Calculated properties

At the r2SCAN+rVV10 level, the Cu3Au-type HfIr3 (110)/monoclinic Cu2GeSe3 (010) interface shows a minimum distance across the interface d_min of 2.38 angstrom and an interfacial dipole of -0.05 eV.
According to r2SCAN+rVV10, P63/mmc Ti(0001) on Pnma Ca2SiO4(010) has a minimum distance across the interface d_min of 1.99 angstrom and an interfacial dipole of 3.27 eV.
According to r2SCAN+rVV10, the fcc Cu (111)/trigonal BaMg2Bi2 (0001) interface has a minimum distance across the interface d_min of 2.62 angstrom and an interfacial dipole of 1.89 eV.
At the r2SCAN+rVV10 level, Pm-3n V3Sb(110) on Immm K2PtS2(001), fit 3 shows a minimum distance across the interface d_min of 2.29 angstrom and an interfacial dipole of 3.19 eV.
According to r2SCAN+rVV10, the body-centered cubic V (100)/D03-ordered Fe3Al (100) interface, lattice match 2 has a minimum distance across the interface d_min of 2.45 angstrom.
According to r2SCAN+rVV10, the tetragonal InGaP2 (001) [zincblende (100)]/orthorhombic InGaN2 (100) [wurtzite (11-20)] interface has a minimum distance across the interface d_min of 1.90 angstrom.
At the r2SCAN+rVV10 level, Pm-3m LaZn(110) on C2/m Zn2V2O7(110) shows a minimum distance across the interface d_min of 2.00 angstrom and an interfacial dipole of -2.00 eV.
At the r2SCAN+rVV10 level, the tetragonal Ti2N (210)/cubic ZnS (110) interface shows a minimum distance across the interface d_min of 2.36 angstrom and an interfacial dipole of -0.802 eV.